Simulation summary

Formula & Symmetry & Case & Method & Remark & Computed largest Eg near the Fermi energy [eV] \\
\hline
SrZrGe2O7 & C2 & Al_Ge, 1 in 6 & LC-ωPBE & doubtful & 7.980 \\